Computed values

- InSb2Te [C2/m]: r²SCAN+rVV10 density of states at the Fermi level 0.36 per eV per atom
- trigonal Ba2NiCu3Si2 [P3m1, No. 156]: r²SCAN density of states at the Fermi level 0.39 per eV per atom
- monoclinic K2U2HfS6 [C2/m, No. 12]: r²SCAN+rVV10 density of states at the Fermi level 0.078 per eV per atom
- Zn2Ga5Al4 [P-1]: r²SCAN density of states at the Fermi level 0.35 per eV per atom
- Tb5S7 [C2/m]: r²SCAN density of states at the Fermi level 0.11 per eV per atom
- ScNi9Zn2 [P4/mmm]: r²SCAN density of states at the Fermi level 0.68 per eV per atom
- trigonal MgCrTeO6 [P-31c, No. 163]: r²SCAN density of states at the Fermi level 0.26 per eV per atom
- monoclinic Ca2AgSb2 [C2/m, No. 12]: r²SCAN+rVV10 density of states at the Fermi level 0.084 per eV per atom
- cubic PtCuAgIn [F-43m, No. 216]: r²SCAN density of states at the Fermi level 0.31 per eV per atom
- triclinic Pd8SnAs2 [P-1, No. 2]: r²SCAN density of states at the Fermi level 0.34 per eV per atom
- orthorhombic NaHg6In [Cmmm, No. 65]: r²SCAN density of states at the Fermi level 0.28 per eV per atom
- monoclinic Ag2Sb3S6 [C2/m, No. 12]: r²SCAN density of states at the Fermi level 0.43 per eV per atom
- monoclinic Nd3Pd5Sn5 [C2/m, No. 12]: r²SCAN density of states at the Fermi level 0.39 per eV per atom
- rhombohedral Sc4RhAgGa2 [R-3m, No. 166]: r²SCAN density of states at the Fermi level 0.55 per eV per atom
- orthorhombic SrIrIn3Ga [Pmma, No. 51]: r²SCAN density of states at the Fermi level 0.20 per eV per atom
- monoclinic Sc3InSe [P21/m, No. 11]: r²SCAN density of states at the Fermi level 0.59 per eV per atom